compound  space group  system  functional  remark  result
Sb3La/amorphous HfO2 interface  -  -  r²SCAN  a learned potential made the glass  workfunction of the detached gate metal 3.076 eV; W_sep (unrelaxed) 1.536 J m⁻²
RaBi2O6  P-31m  -  GGA-PBEsol  without LO-TO splitting  highest phonon wavenumber at q = 0 (without LO–TO splitting) 552 cm^-1
La2Rh3Ir  R-3m  (01-12) surface, ending in half a plane of La over 2 Rh  r²SCAN  -  E_vac − E_F 3.33 eV
Al5InSb2As4  P3m1  -  WC  -  harmonic average of the effective mass of holes over crystal directions 0.168 m_0